Simulation summary

SnSc2 (No. 62) | r2SCAN (remark: the magnetic order is undecided) | magnetic moment 0.13 μB per formula unit
MnNi2S6 (No. 12) | r²SCAN+rVV10 | total magnetic moment 0.00 μB per formula unit
WIrO5 (No. 2) | r²SCAN+rVV10 (remark: the magnetic order is undecided) | net magnetic moment 0.05 μB per formula unit
AuCdMgI5 (No. 12) | r²SCANh | magnetic moment 0.00 μB/formula unit
DyAsO4 (No. 141) | PBE (remark: 4f moments left out) | total magnetic moment per formula unit 0.00 μB
FeLiF4 (No. 2) | r2SCAN | net moment per formula unit 0.00 μB
Cu3Au-type Pd3Mn | WC (remark: other calculations of this phase find no net moment) | magnetic moment per formula unit 4.53 μB
orthorhombic SnSe (No. 62) | r2SCAN | magnetic moment 0.00 μB/formula unit
BiGd4SbC4 (No. 123) | PBEsol (remark: another spin order may be lower) | total spin moment per formula unit 27.66 μB
CoMgCaF6 (No. 163) | r2SCAN | magnetic moment per formula unit 3.00 μB
Nb16Sr7BaO32 (No. 8) | r²SCANh | magnetic moment per formula unit 0.00 μB
WNbB (No. 63) | r2SCAN | total magnetic moment per formula unit 0.00 μB